Task: estimate the PBEsol+DMFT result for CN$_{2}$V$_{3}$ [Ima2].
Answer: theoretical energy band gap 0.00 eV

Q: What does rev-vdW-DF2 give for S$_{2}$Se$_{2}$Te$_{2}$Zr$_{3}$ [C2/m]?
A: The theoretical energy band gap is 0.00 eV.

Q: What does HSE give for Cs$_{3}$S$_{8}$Sc$_{3}$Ti [R-3m]?
A: The theoretical energy band gap is 1.92 eV.

Q: What does HSE give for CoCuPdSn (11-20) [P3m1] (7.8 Å film)?
A: The theoretical energy band gap is 0.00 eV.

Q: What does DFT-LDA give for InKSi [P-6m2] (remark: doubtful: the gap is so narrow that the bands may be crossed or inverted)?
A: The theoretical energy band gap is 0.05 eV.

Task: estimate the r²SCAN result for BiP$_{3}$S$_{4}$Y$_{4}$ [I-42m].
Answer: theoretical energy band gap 0.00 eV

Task: estimate the HSE result for AgNiPd2O6 [C2/m].
Answer: theoretical energy band gap 1.41 eV

Q: What does HSE give for Co$_{3}$NbSi$_{4}$ [R3]?
A: The theoretical energy band gap is 0.00 eV.